Calculations on Ga2Si2O7 (space group C2/m) with r2SCAN meta-GGA yield a mass per unit volume of 4.47 g/cm^3 and a cohesive energy (E_coh) of 5.71 eV/atom. Calculations on KPbBi (space group Pnma) with r²SCAN+rVV10 yield a mass per unit volume of 6.87 g/cm^3, an E_hull (compound itself excluded from the hull) of -37 meV/atom, a cohesive energy (E_coh) of 2.56 eV/atom and a total density of states (TDOS) at E_F of 0.08 per eV per atom. In the lab, Cs2O (anti-CdCl2 type, R-3m) shows a density of 4.71 g/cm³ (powder, calculated from measured lattice constants, X-ray density). In the lab, Cs2O (hexagonal, R-3m) shows a cohesive energy of 2.4995 eV per atom (0 K). With DFT (PBE), we obtain for Cs2O (cesium oxide) (space group P2_1/c) a mass per unit volume of 4.21 g/cm^3, an E_hull (compound itself excluded from the hull) of 65 meV/atom and a cohesive energy (E_coh) of 2.43 eV/atom. Calculations on RbPd4As2 (space group R-3m) with r2SCAN meta-GGA yield a mass per unit volume of 7.27 g/cm^3, a cohesive energy (E_coh) of 3.63 eV/atom and a total density of states (TDOS) at E_F of 0.754 per eV per atom. Calculations on ScIrInAl4 (space group P4/mmm) with r2SCAN meta-GGA yield a mass per unit volume of 6.11 g/cm^3, a cohesive energy (E_coh) of 4.64 eV/atom and a total density of states (TDOS) at E_F of 0.26 per eV per atom. Calculations on KGeCl3 (potassium germanium chloride) (space group P2_1/m) with r²SCAN+rVV10 yield a mass per unit volume of 2.62 g/cm^3, an E_hull (compound itself excluded from the hull) of -33 meV/atom and a cohesive energy (E_coh) of 3.33 eV/atom. Calculations on Na4CuP2 (space group R-3m) with r2SCAN meta-GGA yield a mass per unit volume of 2.16 g/cm^3, an E_hull (compound itself excluded from the hull) of 93 meV/atom, a cohesive energy (E_coh) of 2.52 eV/atom and a total density of states (TDOS) at E_F of 0.40 per eV per atom. Calculations on half-Heusler TiIrSb with r2SCAN meta-GGA yield a mass per unit volume of 10.39 g/cm^3, an E_hull (compound itself excluded from the hull) of -228 meV/atom and a cohesive energy (E_coh) of 5.70 eV/atom. Calculations on Pt4AgGe (space group P-1) with r2SCAN meta-GGA yield a mass per unit volume of 17.03 g/cm^3, an E_hull (compound itself excluded from the hull) of 30 meV/atom, a cohesive energy (E_coh) of 5.12 eV/atom and a total density of states (TDOS) at E_F of 0.42 per eV per atom. With r2SCAN meta-GGA, we obtain for ZrAs (space group Fm-3m) a mass per unit volume of 6.78 g/cm^3, an E_hull (compound itself excluded from the hull) of 65 meV/atom, a cohesive energy (E_coh) of 5.55 eV/atom and a total density of states (TDOS) at E_F of 0.50 per eV per atom. Calculations on ScPd2Zn (space group Fm-3m) with r2SCAN meta-GGA yield a mass per unit volume of 8.52 g/cm^3, a cohesive energy (E_coh) of 4.22 eV/atom and a total density of states (TDOS) at E_F of 0.56 per eV per atom. With r2SCAN meta-GGA, we obtain for LuZrSb (space group I4/mmm) a mass per unit volume of 8.81 g/cm^3, a cohesive energy (E_coh) of 5.03 eV/atom and a total density of states (TDOS) at E_F of 0.89 per eV per atom. With r²SCAN+D4, we obtain for (C4H8O2)(C2I2) (space group C2/m) a mass per unit volume of 2.58 g/cm^3 and an E_hull (compound itself excluded from the hull) of 387 meV/atom. Experiment gives BaSnO3 (Pm-3m) a density of 7.24 g/cm³. With r2SCAN meta-GGA, we obtain for cubic BaSnO3 (space group Pm-3m) a mass per unit volume of 7.16 g/cm^3, an E_hull (compound itself excluded from the hull) of -36 meV/atom and a cohesive energy (E_coh) of 5.23 eV/atom. With r²SCAN+rVV10, we obtain for HfOBr2 (space group Immm) a mass per unit volume of 6.01 g/cm^3, an E_hull (compound itself excluded from the hull) of 169 meV/atom and a cohesive energy (E_coh) of 5.39 eV/atom. Experimentally, Eu2GeS4 (P21) has a density of 4.889 g/cm³ (α, monoclinic, 298 K, calculated from X-ray cell). With r²SCAN+rVV10, we obtain for alpha-Eu2GeS4 a mass per unit volume of 5.00 g/cm^3, an E_hull (compound itself excluded from the hull) of 7 meV/atom and a cohesive energy (E_coh) of 4.64 eV/atom.